DFT results

crystal	functional	magnetic moment [μB/formula unit]
β-CaCr2O4	r2SCAN+U	0.00